Calculated properties

compound  space group  method  unit cell volume (20 atoms) [Å³]
ScSbO3  Pnma  HSE06+D3  261.4